With r2SCAN meta-GGA, we obtain for Hf5Zn3 in P4/mmm a N(E_F) with SOC of 0.59 per eV per atom and a cohesive energy per atom with spin-orbit coupling (SOC) of 4.53 eV atom⁻¹.

Calculations on Sc2HfZr5 in I4mm with r2SCAN meta-GGA yield a N(E_F) with SOC of 1.07 per eV per atom and a cohesive energy per atom with spin-orbit coupling (SOC) of 5.17 eV atom⁻¹.

Calculations on Y7Sn3C2 in I4/mmm with r2SCAN meta-GGA yield a N(E_F) with SOC of 0.37 per eV per atom.

With r2SCAN+rVV10, we obtain for Y4SbSe3 in I4/mmm, no. 139 a N(E_F) with SOC of 0.46 per eV per atom.

Calculations on CaPt4Si2 in P42/mnm, no. 136 with r2SCAN meta-GGA yield a N(E_F) with SOC of 0.43 per eV per atom and a cohesive energy per atom with spin-orbit coupling (SOC) of 5.46 eV atom⁻¹.

Calculations on V12RhSn3 in Pmmm, no. 47 with r2SCAN meta-GGA yield a N(E_F) with SOC of 0.90 per eV per atom.

Calculations on Li3MnPu2S6 in C2/m with r2SCAN meta-GGA yield a N(E_F) with SOC of 0.55 per eV per atom.

With r2SCAN meta-GGA, we obtain for Ca2Pt2Si in Fdd2, no. 43 a N(E_F) with SOC of 0.32 per eV per atom and a cohesive energy per atom with spin-orbit coupling (SOC) of 4.89 eV atom⁻¹.